First-principles data

Crystal  Case  Functional  Remark  Formation energy in charge state 0 [eV]  Formation energy in charge state -1 [eV]  Formation energy in charge state -2 [eV]
a-O-Hf (33.3 at.% Hf, balance O)  Mg incorporated on the Hf site (MgHf), site-averaged, EF at VBM, referenced to hcp Mg and hcp Hf  r2SCAN  the same calculation in HSE06 failed its lab check; a learned potential made the glass  5.96  7.31  7.97